[DFT (r2SCAN)] TlPd₃K₂ (R-3m, No. 166): CIELAB lightness L* = 76, a* value = 1, b* value = -2, metric chroma C*ab = 3